{"formula": "Mn2Sc2O7", "sg": "Fd-3m", "xc": "r2SCAN+U", "magnetic moment [μB/formula unit]": 6.00}
{"formula": "LuRu2P2", "sg": "I4/mmm", "xc": "r2SCAN meta-GGA", "magnetic moment [μB/formula unit]": 0.00}
{"formula": "Yb2MnSe4", "sg": "Fd-3m", "xc": "r2SCAN meta-GGA", "remark": "the magnetic order is undecided", "magnetic moment [μB/formula unit]": 6.00}
{"formula": "CrHfCN", "sg": "Cm, monoclinic", "xc": "DFT (PBEsol)", "magnetic moment [μB/formula unit]": 0.00}